DFT results

SCAN+rVV10 gives orthorhombic perovskite YScO3 a unit cell volume (Z = 4) of 243.6 Å³.

r2SCAN+rVV10 gives FeB-type HfB a unit cell volume (Z = 4) of 102.6 Å³.

DFT-PBEsol gives Ba4SiGeO4Se4 (Pm, monoclinic) a unit cell volume of 317.3 Å³, a number of formula units Z of 1 and a volume per atom of 22.67 Å³.

PET-OMAD-S (machine-learned potential) gives pyrite-type MgSe2 (Pa-3, cubic) a unit cell volume (Z = 4) of 264.7 Å³.

DFT (r2SCAN) gives SrZrPd2 (P4/mmm, tetragonal) a cell volume of 88.26 Å³ and a number of atoms in the cell of 4.

DFT (r2SCAN) predicts that La2NpHfN4 (P2/m, monoclinic) has a cell volume (Z = 1) of 123.0 Å³ and a volume per atom of 15.37 Å³.

r2SCAN+rVV10 gives C16H18OS (P-1) a conventional cell volume of 647.3 Å³ and a number of formula units Z of 2.

DFT-PBE predicts that InB2P3 (P3m1, trigonal) has a unit cell volume of 97.29 Å³ and a number of atoms in the cell of 6.